First-principles data

r²SCAN+rVV10 run on Cs2HgGeCl6 (Fm-3m) finished: electrons per atom (filled shells, Ge 4p) = 1.6, electrons per atom (filled shells, Cl 3p) = 5.6, band centre from the valence band top (filled shells, Cl 3p) = -2.91 eV